Computed values

With DFT-PBE, we obtain for HfCoNiSi2 (I-4m2) a unit-cell volume (Z = 2) of 135.8 Å³.

Calculations on Cu$_{2}$Hf$_{3}$Zr (Cm) with SevenNet-l3i5 (machine-learned potential) (remark: doubtful: it relaxed to a cell whose proportions differ from the given one's by over 8%) yield a volume of the conventional unit cell of 229.0 Å³, a number of formula units Z of 2 and a volume per atom of 19.08 Å³.

Calculations on Ca$_{2}$Pd$_{4}$InGe$_{3}$ (P$\bar{4}$m2) with DFT-r2SCAN yield a conventional cell volume of 194.8 Å³ and a number of atoms in the cell of 10.

Calculations on Zr$_{2}$TiO$_{3}$S$_{3}$ (P31m) with r2SCAN+D4 yield a unit cell volume (Z = 1) of 147.7 Å³ and a volume per atom of 16.41 Å³.

With BEEF-vdW, we obtain for Ca2N2H (C2/c) a unit cell volume (Z = 4) of 306.5 Å³.

Calculations on K$_{2}$AsGeH (P2$_{1}$/m) with r2SCAN+rVV10 yield a unit-cell volume (10 atoms) of 251.7 Å³.

Calculations on Ta$_{3}$NbW$_{2}$Co$_{2}$ (Pmm2) with HSE12s (remark: doubtful: a missing or small moment may come from starting with too little spin, or none) yield a unit-cell volume of 124.4 Å³, a number of formula units Z of 1 and a volume per atom of 15.55 Å³.

Calculations on Na$_{4}$UO$_{5}$ (I4/m) with DFT-PBEsol yield a unit-cell volume (Z = 2) of 262.5 Å³.

Calculations on LaAlPb (I4$_{1}$md) with DFT-r2SCAN yield a conventional cell volume of 337.9 Å³ and a number of formula units Z of 4.

Calculations on Co3Pt2O7 (P3) with DFT-r2SCAN yield a unit cell volume of 352.8 Å³, a number of formula units Z of 3 and a volume per atom of 9.800 Å³.

Calculations on Zn$_{2}$SnSe$_{4}$ (I$\bar{4}$2m) with DFT-r2SCAN yield a unit cell volume (Z = 2) of 361.5 Å³.

Calculations on TiMoC (I$\bar{4}$m2) with PET-OMAD-S (machine-learned potential) yield a unit cell volume of 150.7 Å³ and a number of atoms in the cell of 12.

Calculations on Rb$_{3}$SbSe$_{3}$ (P2$_{1}$3) with r2SCAN+rVV10 yield a cell volume (28 atoms) of 1029 Å³.

With DFT-r2SCAN, we obtain for Ca$_{5}$MgFe$_{4}$(CO$_{3}$)$_{12}$ (P$\bar{1}$) a unit-cell volume (Z = 1) of 634.5 Å³.

With DFT-r2SCAN, we obtain for AgUVO6 (P21/c) a conventional cell volume (Z = 4) of 525.2 Å³.

With WC, we obtain for marcasite FeS$_{2}$ a volume of the unit cell of 79.13 Å³ and a number of formula units Z of 2.

With DFT-r2SCAN, we obtain for Li$_{2}$CuGeO$_{4}$ (I$\bar{4}$2m) a unit-cell volume of 169.4 Å³ and a number of formula units Z of 2.

Calculations on CoCuGa2 (I-4m2) with DFT-HSE06 yield a unit cell volume of 99.83 Å³, a number of formula units Z of 2 and a volume per atom of 12.48 Å³.

With PET-MAD-S 1.6 (machine-learned potential), we obtain for NaLi$_{2}$F$_{3}$ (I4/mmm) a unit cell volume (12 atoms) of 116.6 Å³.

Calculations on ScHf$_{3}$C$_{4}$ (P2/c) with DFT-r2SCAN yield a volume of the conventional unit cell (Z = 2) of 200.5 Å³ and a volume per atom of 12.53 Å³.

With r2SCAN+rVV10, we obtain for Mg$_{3}$Se$_{2}$S (C2) a volume of the conventional unit cell of 595.2 Å³, a number of atoms in the cell of 24 and a volume per atom of 24.80 Å³.

Calculations on NaCaPt$_{6}$Cu$_{2}$B$_{2}$ (P6/mmm) with DFT-r2SCAN yield a unit cell volume (12 atoms) of 186.0 Å³ and a volume per atom of 15.50 Å³.

With DFT-r2SCAN, we obtain for Y4Ru3Pt9 (Pm-3m) a volume of the unit cell (Z = 2) of 545.0 Å³ and a volume per atom of 17.03 Å³.

Calculations on InGa$_{3}$SeS$_{3}$ (P3m1) with MACE-MPA-0+D3(BJ) (machine-learned potential) yield a unit cell volume of 191.9 Å³ and a number of formula units Z of 1.